Within HSE06, Se on As's site in CuGa2AsSe2 (space group I-4m2) is found to have an E(1+/0) - E_VBM of 0.89 eV and an E_CBM - E(1+/0) of 0.00 eV.
V_{Zn} in ZnInGaO4 (space group Cmcm) was studied in DD-RSH-CAM, where its E(2+/1+) - E_VBM equals 0.98 eV, its E_CBM - E(2+/1+) equals 3.10 eV, its E(1+/0) - E_VBM equals 1.25 eV, its E_CBM - E(1+/0) equals 2.83 eV, its E(0/1-) - E_VBM equals 2.49 eV and its E_CBM - E(0/1-) equals 1.58 eV.
Within r2SCAN+rVV10 with HSE06 band edges, Se on Hg's site in Mg3HgSe4 (space group P-43m) (remark: further charges may be stable) is found to have an E(2+/1+) - E_VBM of 0.44 eV, an E_CBM - E(2+/1+) of 1.89 eV, an E(1+/0) - E_VBM of 0.80 eV, an E_CBM - E(1+/0) of 1.53 eV, an E(0/2-) - E_VBM of 2.03 eV and an E_CBM - E(0/2-) of 0.30 eV.
Within r2SCAN with HSE06 band edges, La_{Sr} in double perovskite Sr2CaWO6 (space group P2_1/c) (remark: further charges may be stable) is found to have an E(1+/0) - E_VBM of 3.87 eV and an E_CBM - E(1+/0) of 0.76 eV.
F_{O} in CsTa3O6(SeO3)2 (space group P-3m1) (site 6i at 0.17 0.83 0.39) was studied in r2SCAN with HSE06 band edges, where its E(1+/0) - E_VBM equals 4.13 eV and its E_CBM - E(1+/0) equals 0.01 eV.
Within r2SCAN with HSE06 band edges, Ba vacancy in BaCa2MgSi2O8 (space group P-3) (remark: further charges may be stable) is found to have an E(1-/2-) - E_VBM of 1.83 eV and an E_CBM - E(1-/2-) of 5.11 eV.
Within HSE06, O_{Br} in Ba2AsSe3Br (space group Pnma) (remark: further charges may be stable) is found to have an E(0/1-) - E_VBM of 0.31 eV and an E_CBM - E(0/1-) of 2.29 eV.
Mg on Y's site in beta-Y2Si2O7 (space group C2/m) was studied in r2SCAN with HSE06 band edges (remark: further charges may be stable), where its E(0/1-) - E_VBM equals 1.67 eV and its E_CBM - E(0/1-) equals 4.92 eV.